Simulation summary

r2SCAN gives D022 vanadium trialuminide a conventional cell volume of 115.3 Å³ and a number of formula units Z of 2. r2SCAN+U gives RbTlFeCrVO5(PO4) (C2/m, #12) a conventional cell volume of 888.0 Å³ and a number of atoms in the cell of 60. r2SCAN+rVV10 predicts that La5Np2S12 (C2/m, #12) has a conventional cell volume (Z = 2) of 1042 Å³. rev-vdW-DF2 gives Li2Ba2LaN3 (P3m1, #156) a conventional cell volume (8 atoms) of 160.1 Å³. r2SCAN gives HfTiSiO6 (P21212, #18) a conventional cell volume (18 atoms) of 181.8 Å³. r2SCAN+rVV10 gives SbTeSe4 (P2/m) a conventional cell volume of 162.4 Å³ and a number of atoms in the cell of 6. HISS+SOC gives Zr3Ti3Sn2Ga (P-62m, #189) a conventional cell volume (9 atoms) of 178.3 Å³. PET-MAD-S 1.6 (machine-learned potential) gives Hf3CN2 (P-3m1) a conventional cell volume of 71.74 Å³ and a number of formula units Z of 1. optB88-vdW predicts that In6P5Sb (P3m1) has a conventional cell volume (Z = 1) of 340.0 Å³. PBEsol predicts that NaAg2BiCl6 (R3, #146) has a conventional cell volume (hexagonal axes) of 759.0 Å³ and a number of formula units Z of 3. PBEsol predicts that Cr6CdGe (Pm-3, #200) has a conventional cell volume (Z = 1) of 99.25 Å³. BLYP predicts that Ru3Ir (Pmm2) has a conventional cell volume (Z = 1) of 58.59 Å³.